Calculated properties

compound; symmetry; functional; result
Zn2MnO3; Cc, No. 9; r²SCAN+U; "average on-site IFC (Zn) 171 N/m; average on-site IFC (Mn) 166 N/m; average on-site IFC (O) 192 N/m"
Sr2GaSnN; P2_1/m, No. 11; r²SCAN+rVV10; "interband imaginary permittivity ε″ at 0.5 eV 0.01; interband imaginary permittivity ε″ at 0.75 eV 0.06; interband imaginary permittivity ε″ at 1 eV 1.7; interband imaginary permittivity ε″ at 1.25 eV 11; interband imaginary permittivity ε″ at 1.5 eV 14; interband imaginary permittivity ε″ at 2 eV 8.9"